[DFT-r2SCAN] tetragonal NdMnGe (neodymium manganese germanide) (P4/nmm): conventional cell volume (Z = 2) = 130.0 Å³
[vdW-DF-cx] trigonal In₅GaN₅As (P3m1): conventional cell volume = 204.7 Å³, number of atoms in the cell = 12
[DFT-r2SCAN] monoclinic CaPb₄Se₃S₂ (Cm): conventional cell volume = 555.6 Å³, number of atoms in the cell = 20
[DFT-PBEsol] triclinic intermetallic PtCu₄Ni₂ (P1̄): conventional cell volume (Z = 1) = 81.34 Å³
[r2SCAN+rVV10] orthorhombic PoO(SeO₃) (Pmc2₁): conventional cell volume = 169.1 Å³, number of atoms in the cell = 12, volume per atom = 14.09 Å³
[DFT-r2SCAN] orthorhombic Y₄O₄S₃ (Amm2): conventional cell volume = 372.0 Å³, number of atoms in the cell = 22, volume per atom = 16.91 Å³
[DFT-HSE06] rhombohedral UMo₆S₈ (uranium molybdenum sulfide) (R3̄): conventional cell volume (hexagonal axes, Z = 3) = 799.6 Å³, volume per atom = 17.77 Å³
[DFT-r2SCAN] tetragonal ZnCdSi₂As₄ (I4̄): conventional cell volume = 363.2 Å³, number of formula units Z = 2